La3Ag3In (C2/m) by r²SCAN → intraband plasma frequency 2.28 eV, √⟨v_F²⟩ 2.32 ×10⁵ m/s, λ × ρ_0 24.3 ×10⁻¹⁶ Ω m², minimum plasma energy ħω_p 1.85 eV, ħω_p (max) 2.87 eV, ρλ along the most favorable axis 16.2 ×10⁻¹⁶ Ω m²